## rock-salt SrS
the relaxation of a second structure type (r²SCAN+rVV10) results
calculated Kohn–Sham gap change on transformation to the zincblende phase: 0.52 eV
volume difference of the zinc-blende polymorph relative to the original structure: 33.9 %